DFT results

Q: What does r2SCAN+rVV10 give for LaCoSi [I41md, no. 109]?
A: The cell volume (Z = 4) is 239.0 Å³.

Q: What does r2SCAN+rVV10 give for AlBNP [Cm, no. 8]?
A: The cell volume (16 atoms) is 202.8 Å³.

Task: estimate the PET-OMat-S (machine-learned potential) result for Nb4Co4SiGe3 [P-43m].
Answer: cell volume 185.3 Å³ and number of atoms in the cell 12

Q: What does GGA-PBEsol give for EuLaZn3In [P3m1, no. 156]?
A: The cell volume is 138.0 Å³, the number of formula units Z is 1 and the volume per atom is 23.00 Å³.

Q: What does PET-MAD-S 1.6 (machine-learned potential) give for Zn5S4Te [R3m, no. 160]?
A: The cell volume (hexagonal axes) is 637.5 Å³ and the number of formula units Z is 3.

Q: What does r²SCAN give for RePd2Co [I4/mmm, no. 139]?
A: The cell volume (Z = 2) is 107.5 Å³ and the volume per atom is 13.44 Å³.

Q: What does MACE-MPA-0+D3(BJ) (machine-learned potential) give for InGaSeTe [P-6m2]?
A: The cell volume (8 atoms) is 237.1 Å³.

Task: estimate the PW91 result for PbBi [P4/mmm, no. 123].
Answer: cell volume (2 atoms) 64.46 Å³ and volume per atom 32.23 Å³

Task: estimate the HSE result for ZnLuAlSeTe3 [P1].
Answer: cell volume (Z = 1) 229.6 Å³ and volume per atom 32.80 Å³

Q: What does PET-OMAD-S (machine-learned potential) give for Ba2GaVO6 [Pmm2, no. 25]?
A: The cell volume (Z = 1) is 125.5 Å³ and the volume per atom is 12.55 Å³.

Q: What does r2SCAN+rVV10 give for Ac4SiS3 [I4/mmm, no. 139]?
A: The cell volume is 475.8 Å³ and the number of atoms in the cell is 16.

Q: What does PET-MAD-S 1.6 (machine-learned potential) give for B4PAsSb2 [Pmm2]?
A: The cell volume (Z = 1) is 121.6 Å³ and the volume per atom is 15.21 Å³.

Q: What does DFT-LDA give for Y6SbO12 [R-3]?
A: The cell volume (hexagonal axes, Z = 3) is 744.0 Å³.

Task: estimate the r²SCAN result for HfTi3Fe2 [P4/mmm].
Answer: cell volume 92.28 Å³ and number of formula units Z 1

Q: What does DFT-LDA give for SiS2 [C2/m]?
A: The cell volume (18 atoms) is 296.0 Å³.

Task: estimate the HSE result for Sr3PbSe3S [Pm-3m, no. 221].
Answer: cell volume 235.9 Å³ and number of formula units Z 1

Q: What does r²SCAN give for Y2Fe3Ru [P63/mmc, no. 194]?
A: The cell volume (Z = 2) is 205.6 Å³.

Task: estimate the rev-vdW-DF2 result for IrPO2F6 [Cmmm, no. 65].
Answer: cell volume 262.0 Å³, number of atoms in the cell 20 and volume per atom 13.10 Å³

Q: What does PET-OMat-S (machine-learned potential) give for Rh6Cu3SnSi2 [Immm, no. 71]?
A: The cell volume is 324.2 Å³ and the number of atoms in the cell is 24.

Q: What does r2SCAN+rVV10 give for HfInS2 [R-3m]?
A: The cell volume (hexagonal axes, Z = 3) is 287.5 Å³.

Q: What does BEEF-vdW give for LaCoIn6 [P4/mmm, no. 123]?
A: The cell volume (8 atoms) is 204.4 Å³.

Task: estimate the GGA-PBEsol result for Bi3Te4 [R-3m].
Answer: cell volume (hexagonal axes) 698.9 Å³, number of formula units Z 3 and volume per atom 33.28 Å³

Task: estimate the r2SCAN+rVV10 result for AsOF [P21/c].
Answer: cell volume (12 atoms) 189.5 Å³

Task: estimate the GGA-PBE result for CdCaAsCl [P-6m2, no. 187].
Answer: cell volume (Z = 1) 117.7 Å³ and volume per atom 29.43 Å³